| compound | space group | functional | remark | result |
|---|---|---|---|---|
| La2TaPO8 | Cm | MACE-MPA-0 (machine-learned potential) | - | volume of the unit cell (24 atoms) 302.5 Å³; volume per atom 12.60 Å³ |
| MgCo3Zn2 | P4/mmm | r2SCAN meta-GGA | - | volume of the unit cell 79.56 Å³; number of atoms in the cell 6 |
| anatase TiO2 | I41/amd, No. 141 | CHGNet 0.3.0 (machine-learned potential) | - | unit cell volume 140.6 Å³; number of formula units Z 4 |
| cubic Al4AsP3 | P-43m, No. 215 | HSE06 hybrid DFT | - | volume of the conventional unit cell (8 atoms) 168.8 Å³; volume per atom 21.10 Å³ |
| monoclinic V2MnPd6 | C2/m, No. 12 | DFT (PBEsol) | doubtful | cell volume V (Z = 2) 250.7 Å³ |
| monoclinic BaPd3Bi2 | C2/m, No. 12 | r2SCAN meta-GGA | - | unit cell volume (36 atoms) 872.3 Å³ |
| MgCd2ZnTe4 | Cm | r2SCAN meta-GGA | - | volume of the conventional unit cell 530.1 Å³; number of formula units Z 2 |
| monoclinic KAgB2O4 | Cm, No. 8 | DFT (PBEsol) | - | unit cell volume 242.0 Å³; number of formula units Z 2 |